First-principles data

[r2SCAN+rVV10] hexagonal Y₅Sb₃ in P6₃/mcm: cell volume = 437.3 Å³, number of atoms in the cell = 16